Compound & Symmetry & System & Theory & Remark & Result \\
\hline
Ba3Cr2WO9 & P63/mmc & (10-12) surface, ending in half a plane of Ba over BaO2, from the bulk band edges & r2SCAN+U & - & conduction band minimum below the vacuum level 1.14 eV \\
CaNi3ZnAl & P2/m & - & r2SCAN meta-GGA & - & V/N 14.7 Å³ per atom \\
AgZn4 & Immm & - & r2SCAN meta-GGA & - & shear modulus of elasticity 23 GPa; Young's modulus E 64 GPa \\
Sc2GeTe4 & C2/m & Te on Ge's site, in the growth that favours it most & r2SCAN+rVV10 with HSE06 band edges & further charges may be stable & formation energy (E_F = E_g/2) 1.39 eV \\
Sr8In2Ga & C2/m & - & r2SCAN meta-GGA & - & electronic DOS at the Fermi energy 0.28 per eV per atom \\
GaNbO3 & Cm & - & r2SCAN meta-GGA & - & magnetic moment per atom 0.00 μB/atom \\
CuFe2V3O12 & P-1 & - & r2SCAN+U & - & bulk modulus 78 GPa \\
MgCd2Se3 & Cmc2_1 & +2% biaxial strain in the (001) plane, other dimensions held & HSE06 hybrid DFT & - & frequency of the lowest Γ-point optical mode (negative values denote imaginary frequencies) 43.41 cm^-1 \\